Computed values

| crystal | symmetry | method | remark | result |
|---|---|---|---|---|
| V₂O₃F | Cmcm | r2SCAN+U | - | highest phonon frequency 872 cm-1; highest longitudinal phonon frequency at gamma 872 cm-1; mean phonon frequency 387 cm-1; Debye temperature of the mean phonon frequency 743 K; widest phonon gap 0 cm-1; zero point energy 72.0 meV/atom |
| CoZrAs | F-43m | r2SCAN meta-GGA | - | highest phonon frequency 305 cm-1; highest longitudinal phonon frequency at gamma 305 cm-1; mean phonon frequency 201 cm-1; Debye temperature of the mean phonon frequency 386 K; widest phonon gap 0 cm-1; zero point energy 37.5 meV/atom |
| BiMn₃B₄O₁₂ | C2 | r2SCAN+U | - | highest phonon frequency 1420 cm-1; highest longitudinal phonon frequency at gamma 1420 cm-1; mean phonon frequency 520 cm-1; Debye temperature of the mean phonon frequency 998 K; widest phonon gap 199 cm-1; zero point energy 96.7 meV/atom |
| K2MnO4 | Pnma | r2SCAN+U | may be too low, without LO-TO splitting | highest phonon frequency 951 cm-1 |
| InSb₂S₄Cl | C2/m | r2SCAN+rVV10 | - | highest phonon frequency 349 cm-1; highest longitudinal phonon frequency at gamma 347 cm-1; mean phonon frequency 175 cm-1; Debye temperature of the mean phonon frequency 335 K; widest phonon gap 0 cm-1; zero point energy 32.5 meV/atom |
| Pt₅MgP | P4/mmm | r2SCAN meta-GGA | - | highest phonon frequency 333 cm-1; mean phonon frequency 163 cm-1; Debye temperature of the mean phonon frequency 313 K; widest phonon gap 54 cm-1; zero point energy 30.3 meV/atom; isochoric specific heat at 298 K 0.159 J/(g K) |
| W₂Ag₃Na₃O₆F₆ | R-3 | r2SCAN meta-GGA | - | highest phonon frequency 900 cm-1; mean phonon frequency 274 cm-1; Debye temperature of the mean phonon frequency 525 K; widest phonon gap 232 cm-1; zero point energy 50.9 meV/atom; isochoric specific heat at 298 K 0.430 J/(g K) |
| Rb₂OHBr | P2₁/m | r2SCAN+rVV10 | - | highest phonon frequency 3751 cm-1; mean phonon frequency 409 cm-1; Debye temperature of the mean phonon frequency 785 K; widest phonon gap 3165 cm-1; zero point energy 76.1 meV/atom; isochoric specific heat at 298 K 0.397 J/(g K) |
| Fe2F5·2H2O | C2/c | r2SCAN+U | - | highest phonon frequency 3702 cm-1; highest longitudinal phonon frequency at gamma 3702 cm-1; mean phonon frequency 720 cm-1; Debye temperature of the mean phonon frequency 1381 K; widest phonon gap 1894 cm-1; zero point energy 133.9 meV/atom |
| indium tellurate (In₂TeO₆) | P321 | r2SCAN meta-GGA | - | highest phonon frequency 769 cm-1; mean phonon frequency 377 cm-1; Debye temperature of the mean phonon frequency 724 K; widest phonon gap 47 cm-1; zero point energy 70.2 meV/atom; isochoric specific heat at 298 K 0.368 J/(g K) |
| manganic fluoride (MnF₃) | Pbam | r2SCAN+U | has imaginary modes; may be too low, without LO-TO splitting | highest phonon frequency 631 cm-1 |
| IrPdBaO₆ | P312 | r2SCAN meta-GGA | - | highest phonon frequency 693 cm-1; mean phonon frequency 356 cm-1; Debye temperature of the mean phonon frequency 682 K; widest phonon gap 150 cm-1; zero point energy 66.1 meV/atom; isochoric specific heat at 298 K 0.320 J/(g K) |
| Li2MnSnS4 | Pna21 | r2SCAN meta-GGA | - | highest phonon frequency 413 cm-1; highest longitudinal phonon frequency at gamma 412 cm-1; mean phonon frequency 234 cm-1; Debye temperature of the mean phonon frequency 449 K; widest phonon gap 23 cm-1; zero point energy 43.5 meV/atom |
| ordered Zr₀.₂₅Ti₀.₇₅N | Pm-3m | r2SCAN meta-GGA | - | highest phonon frequency 722 cm-1; mean phonon frequency 363 cm-1; Debye temperature of the mean phonon frequency 696 K; widest phonon gap 145 cm-1; zero point energy 67.5 meV/atom; isochoric specific heat at 298 K 0.524 J/(g K) |
| MgHgSeS | R3m | r2SCAN+rVV10 | - | highest phonon frequency 348 cm-1; highest longitudinal phonon frequency at gamma 348 cm-1; mean phonon frequency 169 cm-1; Debye temperature of the mean phonon frequency 324 K; widest phonon gap 10 cm-1; zero point energy 31.4 meV/atom |
| Mo₂Cu₃O₉ | P-1 | r2SCAN meta-GGA | - | highest phonon frequency 982 cm-1; highest longitudinal phonon frequency at gamma 982 cm-1; mean phonon frequency 367 cm-1; Debye temperature of the mean phonon frequency 704 K; widest phonon gap 125 cm-1; zero point energy 68.2 meV/atom |
| τ-Al₃Ni₂₀B₆ | - | r2SCAN meta-GGA | - | highest phonon frequency 585 cm-1; mean phonon frequency 289 cm-1; Debye temperature of the mean phonon frequency 554 K; widest phonon gap 129 cm-1; zero point energy 53.7 meV/atom; isochoric specific heat at 298 K 0.459 J/(g K) |
| KAs₄O₆I | P6/mmm | r2SCAN+rVV10 | - | highest phonon frequency 792 cm-1; mean phonon frequency 309 cm-1; Debye temperature of the mean phonon frequency 593 K; widest phonon gap 199 cm-1; zero point energy 57.5 meV/atom; isochoric specific heat at 298 K 0.424 J/(g K) |
| AgNa₂As | Cmcm | r2SCAN meta-GGA | - | highest phonon frequency 255 cm-1; highest longitudinal phonon frequency at gamma 255 cm-1; mean phonon frequency 127 cm-1; Debye temperature of the mean phonon frequency 244 K; widest phonon gap 0 cm-1; zero point energy 23.6 meV/atom |
| namansilite (MnNaSi₂O₆) | - | r2SCAN+U | - | highest phonon frequency 1127 cm-1; highest longitudinal phonon frequency at gamma 1127 cm-1; mean phonon frequency 472 cm-1; Debye temperature of the mean phonon frequency 905 K; widest phonon gap 95 cm-1; zero point energy 87.7 meV/atom |
| ordered CaSe₀.₈S₀.₂ | Immm | r2SCAN+rVV10 | - | highest phonon frequency 302 cm-1; highest longitudinal phonon frequency at gamma 302 cm-1; mean phonon frequency 164 cm-1; Debye temperature of the mean phonon frequency 315 K; widest phonon gap 0 cm-1; zero point energy 30.5 meV/atom |
| CeRbTe₂ | R-3m | r2SCAN+rVV10 | - | highest phonon frequency 158 cm-1; highest longitudinal phonon frequency at gamma 158 cm-1; mean phonon frequency 88 cm-1; Debye temperature of the mean phonon frequency 169 K; widest phonon gap 0 cm-1; zero point energy 16.3 meV/atom |
| ThSnI6 | P-31c | r2SCAN+rVV10 | - | highest phonon frequency 162 cm-1; mean phonon frequency 71 cm-1; Debye temperature of the mean phonon frequency 137 K; widest phonon gap 0 cm-1; zero point energy 13.3 meV/atom; isochoric specific heat at 298 K 0.177 J/(g K) |
| CuK₅As₂ | P6₃/mmc | r2SCAN+rVV10 | has imaginary modes | highest phonon frequency 287 cm-1 |